According to r2SCAN+rVV10 shifted to the HSE06 gap, triclinic C16H15NO2S (space group P-1) has an optical absorption edge at 1 μm⁻¹ (direct transitions only) of 3.65 eV, a calculated absorption onset energy minus bandgap of 0.06 eV, an optical absorption edge at 10 μm⁻¹ (direct transitions only) of 3.65 eV, a 589 nm absorption coefficient due to k-conserving transitions of 0.00 per μm and an ideal solar cell efficiency for a 0.5 μm thick absorber with direct absorption only of 0.7 %.
At the r2SCAN level, Dy2O2(SO4) (space group C2/c) shows a bulk modulus of 138 GPa.
At the r2SCAN level, tetragonal Ta5Mo4Co (space group P4/mmm) shows a density of states at the Fermi level of 0.66 per eV per atom.
At the r2SCAN+rVV10 level, GaF3·3H2O (space group R3m) shows a calculated energy band gap of 6.3 eV.